Calculated properties

r2SCAN+rVV10 run on Ni2HfZrS6 in C2/m finished: calculated Eg = 0.25 eV